First-principles data

At the r²SCAN+rVV10 level, GaAs(111)A [F-43m]/Bi2Se3(0001) [R-3m], fit 2 shows a W_sep of 0.435 J/m^2, a shortest distance across the interface of 2.79 Å and an interfacial dipole of -0.0798 eV.
According to r²SCAN+rVV10, SrO(100) [Fm-3m]/Sr3BiN(110) [Pm-3m], fit 2 has a W_sep of 0.522 J/m^2, a shortest distance across the interface of 2.53 Å and an interfacial dipole of -0.505 eV.
According to r²SCAN+rVV10, Ni(001) on ZrN(001) has a W_sep of 3.28 J/m^2, a work of adhesion W_ad (at most 2γ_metal) of 3.28 J/m^2, an equilibrium contact angle of 83 ° and an equilibrium interface separation d_eq of 2.17 Å.
According to r²SCAN+rVV10, AlGaN2(100) [Pmc21] [wurtzite (11-20)]/ZnGeN2(010) [Pna21] has a W_sep of 4.56 J/m^2, a shortest distance across the interface of 1.86 Å and an interfacial dipole of -0.69 eV.
According to r²SCAN+rVV10, ZrO2(001) [P42/nmc]/Sr3V2O8(01-12) [R-3m] has a W_sep of 0.948 J/m^2, a shortest distance across the interface of 2.09 Å and an interfacial dipole of 1.64 eV.
At the r²SCAN+rVV10 level, P4/mmm K2PtCl4(100) on F-43m GaAs(111)A, fit 2 shows a W_sep of 0.230 J/m^2, a shortest distance across the interface of 3.16 Å and an interfacial dipole of -1.37 eV.
At the r²SCAN+rVV10 level, SiGe(110) [F-43m]/Si3N4(10-10) [P31c] shows a W_sep of 2.53 J/m^2, a shortest distance across the interface of 1.73 Å and an interfacial dipole of 0.72 eV.
At the r²SCAN+rVV10 level, Sc2O3(100) [Ia-3]/ScNbO4(010) [P2/c] shows a W_sep of 1.49 J/m^2, a shortest distance across the interface of 2.01 Å and an interfacial dipole of 0.20 eV.